{"formula": "Sb3In on an a-Al2O3 substrate", "xc": "r2SCAN with HSE06 band edges", "remark": "a learned potential made the glass; doubtful", "hole barrier [eV]": 3.821}
{"formula": "Fm-3m Ag(111) contact on R3c BiAlO3(11-20)", "xc": "r2SCAN+rVV10 with HSE06 band edges", "remark": "this method failed a lab check: a barrier's change between two metals on one substrate", "hole barrier [eV]": 2.79}